With r2SCAN meta-GGA, we obtain for LiSc2CoSi2 in P-62m a unit-cell volume (18 atoms) of 287.3 Å³. Calculations on RbLaTl₂I₆ (rubidium lanthanum thallium iodide) in R3, rhombohedral with MS1 yield a unit-cell volume (hexagonal axes, 30 atoms) of 1568 Å³ and a volume per atom of 52.27 Å³. Calculations on CoMn2WO6 in P-1 with r2SCAN+U yield a unit-cell volume (Z = 2) of 232.8 Å³. Calculations on ordered Mo₀.₅W₀.₅S₃ in P4cc, tetragonal with r2SCAN+D3(BJ) yield a unit-cell volume (16 atoms) of 379.6 Å³. With r2SCAN+rVV10, we obtain for Sr2OI2 in Ibam a unit-cell volume of 627.6 Å³ and a number of atoms in the cell of 20. With LAK, we obtain for PbSn₃Ge₄ (lead tin germanide) in Amm2, orthorhombic a unit-cell volume of 505.5 Å³, a number of atoms in the cell of 16 and a volume per atom of 31.59 Å³. Calculations on GdLaRu₄Si₄ (gadolinium lanthanum ruthenium silicide) in Cmmm, orthorhombic with MACE-MPA-0 (machine-learned potential) yield a unit-cell volume of 350.6 Å³, a number of formula units Z of 2 and a volume per atom of 17.53 Å³. Calculations on CsPS₄Zn in I-4, tetragonal with PET-OMat-S+D3(BJ) (machine-learned potential) yield a unit-cell volume (14 atoms) of 410.7 Å³ and a volume per atom of 29.34 Å³. With DFT-LDA, we obtain for ordered InP₀.₂₅As₀.₇₅ in I-42m, tetragonal a unit-cell volume (16 atoms) of 425.1 Å³. Calculations on Na2CuVS4 in P-42m with r2SCAN+rVV10 yield a unit-cell volume of 244.1 Å³, a number of atoms in the cell of 8 and a volume per atom of 30.51 Å³. Calculations on Ag2ZnGeSe2S2 in C2 with r2SCAN meta-GGA yield a unit-cell volume (16 atoms) of 368.8 Å³ and a volume per atom of 23.05 Å³. Calculations on Hg₂Mg₂STe₃ in Pm, monoclinic with r2SCAN meta-GGA yield a unit-cell volume of 509.6 Å³ and a number of formula units Z of 2. With DFT-LDA, we obtain for the Ba-Cu-Zn compound BaCuZn₂ in R-3m, rhombohedral a unit-cell volume (hexagonal axes, 12 atoms) of 260.5 Å³ and a volume per atom of 21.71 Å³. Calculations on Hf₆MnVN₂ (hafnium manganese vanadium nitride) in Amm2, orthorhombic with r2SCAN+rVV10 yield a unit-cell volume of 328.7 Å³, a number of formula units Z of 2 and a volume per atom of 16.44 Å³. Calculations on Ti₇F₂₇ (titanium fluoride) in C2, monoclinic with r2SCAN+U yield a unit-cell volume (Z = 2) of 1362 Å³. Calculations on cubic perovskite PbSnO3 in Pm-3m with RPBE yield a unit-cell volume of 72.88 Å³ and a number of atoms in the cell of 5.